{"formula": "LaIrAl", "sg": "Pnma", "case": "(010) surface, 4.2 Å film", "xc": "r²SCAN", "density of states within about 0.2 eV of the Fermi level [states/eV per atom]": 0.596}
{"formula": "Ni5Ge", "sg": "Cmmm, No. 65", "xc": "v2-sregTM", "density of states within about 0.2 eV of the Fermi level [states/eV per atom]": 0.968, "spin polarisation near the Fermi level [%]": -48.51, "largest spin moment on one atom [μB]": 0.379}
{"formula": "hcp strontium", "xc": "sX-LDA", "density of states within about 0.2 eV of the Fermi level [states/eV per atom]": 1.385, "mean Fermi velocity [10⁵ m/s]": 2.897}
{"formula": "SbBSe", "sg": "R-3m", "xc": "HISS", "density of states within about 0.2 eV of the Fermi level [states/eV per atom]": 0.096}
{"formula": "La2Ge2Se", "sg": "R-3m", "case": "at 2 GPa", "xc": "r2SCAN+SOC", "density of states within about 0.2 eV of the Fermi level [states/eV per atom]": 0.339}
{"formula": "Mn2Co4GeSb", "sg": "P4/mmm", "xc": "WC", "density of states within about 0.2 eV of the Fermi level [states/eV per atom]": 0.331, "spin polarisation near the Fermi level [%]": 54.47, "largest spin moment on one atom [μB]": 3.237}
{"formula": "CaAgSiGe2", "sg": "I4mm, No. 107", "xc": "MS0", "density of states within about 0.2 eV of the Fermi level [states/eV per atom]": 0.232}
{"formula": "CuPd5", "sg": "R32", "xc": "r²SCAN", "density of states within about 0.2 eV of the Fermi level [states/eV per atom]": 1.810}
{"formula": "Zr3C", "sg": "Immm", "case": "on the lattice of Ti3C", "xc": "r2SCAN+rVV10", "density of states within about 0.2 eV of the Fermi level [states/eV per atom]": 0.767, "mean Fermi velocity [10⁵ m/s]": 3.827}
{"formula": "CSi3", "sg": "C2/m, No. 12", "xc": "GFN1-xTB (tight binding)", "density of states within about 0.2 eV of the Fermi level [states/eV per atom]": 0.069}
{"formula": "L12 Pt3Ni", "case": "under +2.25% shear between [110] and [001]", "xc": "r²SCAN", "density of states within about 0.2 eV of the Fermi level [states/eV per atom]": 1.024, "mean Fermi velocity [10⁵ m/s]": 3.419, "largest spin moment on one atom [μB]": 1.087, "shear stress [GPa]": 2.150}
{"formula": "Ta2Sn", "sg": "I4/mmm", "xc": "GGA-PBEsol", "density of states within about 0.2 eV of the Fermi level [states/eV per atom]": 0.453, "mean Fermi velocity [10⁵ m/s]": 5.020, "shear modulus (Hill average) [GPa]": 90.45, "Young's modulus (Hill average) [GPa]": 232.2, "elastic constant C11 [GPa]": 262.9, "elastic constant C12 [GPa]": 149.8}